Simulation summary

When NiSiSe in Pca2_1, No. 29 is calculated with r2SCAN meta-GGA, the E_form is -0.33 eV per atom.
When RbCdPuBr6 in P-31c, No. 163 is calculated with r2SCAN+U, the formation energy relative to the convex hull is 23 meV/atom and the D_calc is 4.34 g/cm^3.
We ran PET-OMat-S (machine-learned potential) on NbCu2 in Immm, No. 71 (remark: doubtful: it relaxed to a cell whose proportions differ from the given one's by over 8%) and found that its VRH shear modulus G is 44.72 GPa, its polycrystalline Young's modulus (Hill) is 122.8 GPa, its Poisson's ratio (Hill) is 0.372, its polycrystalline P-wave velocity is 5.032 km s⁻¹, its transverse acoustic velocity vT in polycrystalline form is 2.270 km s⁻¹ and its Debye characteristic temperature from elastic data is 316.0 K.
When a Ba_K center in K2LiAlP2 in Ibam, No. 72 is calculated with r2SCAN with HSE06 band edges (remark: further charges may be stable), the E(0/+) - E_VBM is 2.32 eV and the E_CBM - E(0/+) is 0.33 eV.